DFT results

formula  symmetry  theory  refractive index at long wavelengths  electronic permittivity  refractive index at 589 nm  birefringence at long wavelengths  birefringence at 589 nm  Abbe number
MnScPaO6  P312  r2SCAN+U shifted to the HSE06 gap  2.27  5.17  2.37  0.013  0.012  18
CsRb2K3F6  C2/m  r2SCAN shifted to the HSE06 gap  1.44  2.07  1.44  0.002  0.002  90